Simulation summary

[r2SCAN meta-GGA] S2 Sc5 Se5 in C2/m: cell volume V = 511.9 Å³, number of atoms in the cell = 24